First-principles data

crystal; symmetry; functional; result
Fr₂Ag₂ZrTe₄ (francium silver zirconium telluride); C222; r²SCAN+rVV10; "Te-site Vzz 15.5 ×10²¹ V/m²; electric field gradient asymmetry η at the tellurium nucleus 0.73"
Ag₃MoO₃F₃; R3; r2SCAN; "Mo-site Vzz 8.94 ×10²¹ V/m²; electric field gradient asymmetry η at the molybdenum nucleus 0.00; abs(CQ) for Mo 4.75 MHz; highest NQR transition frequency for Mo 1.43 MHz; O-site Vzz 1.10 ×10²¹ V/m²; electric field gradient asymmetry η at the oxygen nucleus 0.80"
Sr₃InP (strontium indium phosphide); C2/m; r²SCAN+rVV10; "In-site Vzz -6.90 ×10²¹ V/m²; electric field gradient asymmetry η at the indium nucleus 0.01; abs(CQ) for In 129 MHz; highest NQR transition frequency for In 21.5 MHz; P-site Vzz -0.74 ×10²¹ V/m²; electric field gradient asymmetry η at the phosphorus nucleus 0.01"
Ca₂Pd₆Ge (calcium palladium germanide); R-3m; r2SCAN; "Ca-site Vzz 0.74 ×10²¹ V/m²; electric field gradient asymmetry η at the calcium nucleus 0.00; abs(CQ) for Ca 0.727 MHz; highest NQR transition frequency for Ca 0.156 MHz; Pd-site Vzz -8.56 ×10²¹ V/m²; electric field gradient asymmetry η at the palladium nucleus 0.00"
LaPd2Sn3; Pbcm; r2SCAN; "La-site Vzz 5.02 ×10²¹ V/m²; electric field gradient asymmetry η at the lanthanum nucleus 0.44; abs(CQ) for La 25.0 MHz; highest NQR transition frequency for La 5.26 MHz"
CaLa intermetallic; Pmmn; r2SCAN; "Ca-site Vzz -0.93 ×10²¹ V/m²; electric field gradient asymmetry η at the calcium nucleus 0.51; abs(CQ) for Ca 0.915 MHz; highest NQR transition frequency for Ca 0.191 MHz; La-site Vzz -8.56 ×10²¹ V/m²; electric field gradient asymmetry η at the lanthanum nucleus 0.14"
CdS₂O₃·2H₂O; P2₁/c; r²SCAN+rVV10; "Cd-site Vzz -5.22 ×10²¹ V/m²; electric field gradient asymmetry η at the cadmium nucleus 0.17"
Y₂InAs (yttrium indium arsenide); R-3m; r²SCAN+rVV10; "As-site Vzz 1.60 ×10²¹ V/m²; electric field gradient asymmetry η at the arsenic nucleus 0.00; abs(CQ) for As 12.0 MHz; highest NQR transition frequency for As 6.01 MHz"
RbAgBiCl6; C2; r²SCAN+rVV10; "Rb-site Vzz -0.80 ×10²¹ V/m²; electric field gradient asymmetry η at the rubidium nucleus 0.33; abs(CQ) for Rb 2.57 MHz; highest NQR transition frequency for Rb 1.31 MHz; Ag-site Vzz -8.07 ×10²¹ V/m²; electric field gradient asymmetry η at the silver nucleus 0.02"
Zr₃CoAu intermetallic; C2/m; r2SCAN; "Co-site Vzz 7.53 ×10²¹ V/m²; electric field gradient asymmetry η at the cobalt nucleus 0.41; abs(CQ) for Co 76.5 MHz; highest NQR transition frequency for Co 16.1 MHz"
MnNi₃ intermetallic; Cmmm; r2SCAN; "Mn-site Vzz 0.37 ×10²¹ V/m²; electric field gradient asymmetry η at the manganese nucleus 0.38; abs(CQ) for Mn 2.93 MHz; highest NQR transition frequency for Mn 0.854 MHz"
KTl₂SbI₆; R3; r²SCAN+rVV10; "K-site Vzz 0.76 ×10²¹ V/m²; electric field gradient asymmetry η at the potassium nucleus 0.00; abs(CQ) for K 1.11 MHz; highest NQR transition frequency for K 0.553 MHz; Sb-site Vzz -0.34 ×10²¹ V/m²; electric field gradient asymmetry η at the antimony nucleus 0.00"
Y2Cr4Co3C3; C2/c; r2SCAN; "Y-site Vzz 5.23 ×10²¹ V/m²; electric field gradient asymmetry η at the yttrium nucleus 0.34"
Fe₆NiPt₁₂ intermetallic; R-3; r2SCAN; "Fe-site Vzz -0.78 ×10²¹ V/m²; electric field gradient asymmetry η at the iron nucleus 0.95; electric field gradient asymmetry η at the nickel nucleus 0.00"
Cr₇Mn intermetallic; R-3m; r2SCAN; "Mn-site Vzz 0.20 ×10²¹ V/m²; electric field gradient asymmetry η at the manganese nucleus 0.00; abs(CQ) for Mn 1.61 MHz; highest NQR transition frequency for Mn 0.482 MHz"
RbTlAu₂S₂ (rubidium thallium gold sulfide); Amm2; r²SCAN+rVV10; "Rb-site Vzz -5.01 ×10²¹ V/m²; electric field gradient asymmetry η at the rubidium nucleus 0.86; abs(CQ) for Rb 16.2 MHz; highest NQR transition frequency for Rb 9.04 MHz; Tl-site Vzz 12.6 ×10²¹ V/m²"